Calculated properties

Q: What does strained cells' stresses (r2SCAN) give for tetragonal tristrontium aluminate in I4/mmm, no. 139?
A: The AMSET input longitudinal modulus is 235 GPa.

Q: What does strained cells' stresses (r2SCAN) give for Zn5TeSe4 in I-4m2?
A: The AMSET input longitudinal modulus is 100 GPa.

Q: What does strained cells' stresses (r2SCAN) give for monoclinic Se5S in C2, no. 5 (temperature: 600, bands: hse06, carriers: holes, doping: 19)?
A: The AMSET input longitudinal modulus is 23 GPa.

Q: What does strained cells' stresses (r2SCAN) give for monoclinic AgZnGaS3 (silver zinc gallium sulfide) in Cm, no. 8?
A: The AMSET input longitudinal modulus is 106 GPa.

Q: What does strained cells' stresses (r2SCAN) give for monoclinic Ca4PBr5 in C2/m, no. 12 (temperature: 300, bands: hse06, carriers: electrons, doping: 19)?
A: The AMSET input longitudinal modulus is 43 GPa.

Task: estimate the strained cells' stresses (r2SCAN+rVV10) result for rhombohedral GeSiTe3 in R-3, no. 148 (temperature: 600, bands: hse06, carriers: electrons, doping: 19).
Answer: AMSET input longitudinal modulus 32 GPa

Task: estimate the strained cells' stresses (r2SCAN) result for orthorhombic CaInBr3 (calcium indium bromide) in Cmcm, no. 63.
Answer: AMSET input longitudinal modulus 31 GPa

Task: estimate the strained cells' stresses (r2SCAN) result for KBaBiUO7 in Ama2.
Answer: AMSET input longitudinal modulus 158 GPa